Simulation summary

We ran r2SCAN+rVV10 on Ca₄Y₃ScTe₈ in R-3m, no. 166 and found that its heat of formation is -1.68 eV/atom.
We ran r2SCAN+rVV10 on CdAlSbTe in R3m, no. 160 and found that its heat of formation is -0.18 eV/atom.
When Ni₃Mn(PO₄)₄ in Pm, no. 6 is calculated with r2SCAN+U, the heat of formation is -1.93 eV/atom.
We ran PBEsol on TiRuNiAl in F-43m, no. 216 and found that its heat of formation is -0.67 eV/atom.
We ran r2SCAN+rVV10 on Ca₃Mn₂O₅ in Immm, no. 71 and found that its heat of formation is -2.72 eV/atom.
We ran r2SCAN on Ag₁₅In₄Sb in P4/mmm, no. 123 and found that its heat of formation is -0.02 eV/atom.
We ran PET-OMat-S (machine-learned potential) on Mn₃Pb in P6₃/mmc, no. 194 and found that its heat of formation is 0.33 eV/atom.
When LaPdZnPb₂ in I-4m2, no. 119 is calculated with HSE06, the heat of formation is -0.52 eV/atom.
When Gd3CuO6 in P-1 is calculated with r2SCAN, the heat of formation is -2.97 eV/atom.
When K₂NaTaO₈ in I-42m, no. 121 is calculated with PBEsol, the heat of formation is -1.44 eV/atom.
When KB₅O₆(OH)₄·2H₂O in Aea2, no. 41 is calculated with r2SCAN+rVV10, the heat of formation is -1.91 eV/atom.
We ran MACE-MPA-0 (machine-learned potential) on MgCuHfO₄ in Imma, no. 74 and found that its heat of formation is -2.45 eV/atom.
When RbTl₂RhBr₆ in P2₁/c, no. 14 is calculated with r2SCAN+rVV10, the heat of formation is -0.97 eV/atom.
We ran AM05 on Sn₄Zn₄Se₇Te in P3m1, no. 156 (remark: doubtful: it includes the strain energy of another functional's geometry) and found that its heat of formation is -0.39 eV/atom.
When ZrSnO₄ in Pmm2, no. 25 is calculated with MACE-MPA-0+D3(BJ) (machine-learned potential), the heat of formation is -2.70 eV/atom.
We ran r2SCAN+rVV10 on TiTeO₃F₂ in P2₁/m, no. 11 and found that its heat of formation is -2.55 eV/atom.